DFT results

Compound & Symmetry & Theory & Theoretical (BH)_max [kJ/m³] & net spin magnetization [T] \\
\hline
CuMnHfSe₄ & Imma & r2SCAN + spin-orbit coupling & 18 & 0.30 \\